Simulation summary

r2SCAN, from the elastic constants run on MgPt3O6 (Cmmm) finished: longitudinal sound velocity vl (polycrystalline average) = 5.50 km s⁻¹, S-wave velocity VS of the polycrystalline aggregate = 2.74 km s⁻¹, elastic Debye temperature = 404 K
r2SCAN+U, from the elastic constants run on CuV2O6 (P-1) finished: longitudinal sound velocity vl (polycrystalline average) = 4.41 km s⁻¹, S-wave velocity VS of the polycrystalline aggregate = 2.68 km s⁻¹, elastic Debye temperature = 350 K